* SnAg<sub>3</sub>Sr<sub>4</sub> (Pmm2, #25): CHGNet 0.3.0 (machine-learned potential) volume of the unit cell 267.1 Å³, number of formula units Z 1
* Au<sub>2</sub>NaKS<sub>2</sub> (Amm2, #38): vdW-DF volume of the unit cell (12 atoms) 324.9 Å³
* BaCaZnSe3 (Cmcm): PET-OMat-S (machine-learned potential) volume of the unit cell 680.1 Å³, number of formula units Z 4
* Ag<sub>6</sub>Ni<sub>5</sub>Mn (Immm, #71): r²SCAN volume of the unit cell 339.8 Å³, number of formula units Z 2